Computed values

Crystal & Space group & Theory & Result \\
\hline
Mg2CdBN3 & P63/mmc & PBEsol & cell volume V 191.2 Å³; number of atoms in the cell 14 \\
zinc mercury tin sulfide Zn$_{2}$HgSnS$_{4}$ & #25 & r²SCAN & cell volume (Z = 1) 155.4 Å³; volume per atom 19.43 Å³ \\
LiAlS2 & P-4m2 & r2SCANh & volume of the unit cell 77.49 Å³; number of atoms in the cell 4 \\
In$_{2}$TeSe & #8 & vdW-DF3-opt2 & volume of the conventional unit cell 789.2 Å³; number of formula units Z 6 \\
IrC6N6H3 & P-31m & r²SCAN & unit cell volume (Z = 1) 219.1 Å³; volume per atom 13.69 Å³ \\
CuCdBeGaTe$_{4}$ & #82 & r2SCAN+rVV10 & unit cell volume (16 atoms) 437.1 Å³ \\
Bi4Se3 & C2/m & rev-vdW-DF2 & volume of the conventional unit cell (14 atoms) 454.6 Å³ \\
sodium zinc gallium selenide NaZn$_{2}$GaSe$_{4}$ & #121 & r2SCAN+rVV10 & cell volume (16 atoms) 388.6 Å³ \\
Ti8AlBi2 & C2/m & r²SCAN & unit cell volume (22 atoms) 412.1 Å³ \\
lithium strontium phosphide LiSrP & #129 & PET-MAD-S 1.6 (machine-learned potential) & cell volume V (6 atoms) 130.6 Å³ \\
Mg$_{6}$S$_{3}$SeTe$_{2}$ & #156 & PET-OMAD-S (machine-learned potential) & volume of the conventional unit cell 316.7 Å³; number of formula units Z 1 \\
Ta3Nb5Au2 & Amm2 & r²SCAN & volume of the unit cell 356.1 Å³; number of atoms in the cell 20 \\
Zr4CoSi4 & C2/m & r²SCAN & unit cell volume (Z = 2) 298.9 Å³ \\
P$_{4}$SeS & #2 & vdW-DF3-opt2 & unit cell volume 243.9 Å³; number of formula units Z 2 \\
CaZn5 & P6/mmm & PBE & conventional cell volume (6 atoms) 107.2 Å³ \\
beta-strontium imide & - & r²SCAN & unit-cell volume (12 atoms) 168.4 Å³ \\
TiMn2 & R-3m & r²SCAN & cell volume (hexagonal axes, 18 atoms) 248.6 Å³ \\
strontium manganese nitride SrMnN$_{2}$ & #122 & r²SCAN & unit cell volume (Z = 4) 226.1 Å³; volume per atom 14.13 Å³ \\
SrLaCu$_{4}$ intermetallic & #47 & r²SCAN & volume of the unit cell 127.9 Å³; number of formula units Z 1; volume per atom 21.32 Å³ \\
cesium tantalum iodide CsTaI$_{6}$ & #12 & PBEsol & volume of the conventional unit cell (16 atoms) 719.0 Å³; volume per atom 44.94 Å³ \\
ditungsten nitride (W$_{2}$N) & #58 & r2SCAN+SOC & volume of the conventional unit cell 73.39 Å³; number of atoms in the cell 6 \\
Sb$_{2}$O$_{2}$S & #139 & r²SCAN & conventional cell volume (Z = 2) 160.6 Å³ \\
Mg$_{5}$S$_{3}$Se$_{2}$ & #8 & BLYP & volume of the conventional unit cell 517.0 Å³; number of formula units Z 2 \\
yttrium niobium palladium selenide YNbPd$_{2}$Se$_{5}$ & #123 & r2SCAN+rVV10 & conventional cell volume 360.2 Å³; number of atoms in the cell 18; volume per atom 20.01 Å³ \\
Sr$_{3}$In$_{2}$O$_{5}$Te & #123 & r²SCAN & unit-cell volume 200.4 Å³; number of atoms in the cell 11 \\
Mn$_{2}$CuCoSn$_{2}$ intermetallic & #187 & PET-OMat-S (machine-learned potential) & volume of the unit cell 92.53 Å³; number of atoms in the cell 6 \\
Cd$_{2}$TeS & #115 & PET-OMat-S (machine-learned potential) & unit cell volume 123.9 Å³; number of atoms in the cell 4; volume per atom 30.98 Å³ \\
PdNi$_{6}$Cu$_{2}$Sn$_{3}$ intermetallic & #164 & PET-OMat-S (machine-learned potential) & unit cell volume (Z = 1) 163.2 Å³; volume per atom 13.60 Å³ \\
molybdenum cobalt nickel silicide MoCoNiSi$_{6}$ & #44 & MACE-MPA-0 (machine-learned potential) & unit cell volume (Z = 2) 246.7 Å³ \\
Sc$_{4}$SiTe$_{3}$ & #139 & MACE-MPA-0 (machine-learned potential) & unit cell volume 391.7 Å³; number of formula units Z 2 \\
NiCuAg2 & C2/m & EAM (force field) & volume of the conventional unit cell (8 atoms) 117.9 Å³ \\
ScZrRuCu intermetallic & #129 & r²SCAN & volume of the unit cell (Z = 2) 136.6 Å³; volume per atom 17.07 Å³ \\